Simulation summary

* Ti3GaC (space group Cmcm): r²SCAN unit cell volume (Z = 4) 281.0 Å³
* Hf3ZrMo2N6 (space group P-6m2): r²SCAN unit cell volume 133.4 Å³, number of atoms in the cell 12
* Cr2(SO4)3 (space group R-3): BLYP volume of the conventional unit cell (hexagonal axes) 1356 Å³, number of formula units Z 6
* ZrNbSe2Te2 (space group P-3m1): r2SCAN+rVV10 unit cell volume (Z = 1) 156.5 Å³
* ZrAuSb2 (space group Amm2): r²SCAN cell volume 184.3 Å³, number of atoms in the cell 8
* Nb8Ti (space group I4/mmm): PET-OMat-S (machine-learned potential) conventional cell volume 326.8 Å³, number of atoms in the cell 18
* Ta3Nb3CN2 (space group P3m1): r2SCAN+SOC unit-cell volume (9 atoms) 122.8 Å³
* MnTaO4 (space group P-1): r2SCAN+U unit cell volume 132.7 Å³, number of formula units Z 2, volume per atom 11.06 Å³
* Sn2SSe (space group R-3m): GGA-PBE unit-cell volume (hexagonal axes, 12 atoms) 316.7 Å³
* Sr2HoPaBi4 (space group P2/m): r2SCAN+rVV10 unit-cell volume 276.4 Å³, number of atoms in the cell 8
* Ni2PtIn3 (space group Cmmm): r²SCAN volume of the conventional unit cell (12 atoms) 218.8 Å³, volume per atom 18.23 Å³
* Ru2GaP (space group P4/mmm): vdW-DF2 unit-cell volume (4 atoms) 57.47 Å³
* NbZr2TiSi8 (space group Amm2): GGA-PBEsol conventional cell volume 367.3 Å³, number of formula units Z 2
* TeSe3O8 (space group Pm): r²SCAN unit cell volume (Z = 1) 179.6 Å³
* Ti3Mo2C2N3 (space group R3m): r²SCAN cell volume (hexagonal axes, Z = 3) 298.8 Å³
* 1T-PtS2 (space group P-3m1): SCAN+rVV10 cell volume V (3 atoms) 56.66 Å³, volume per atom 18.89 Å³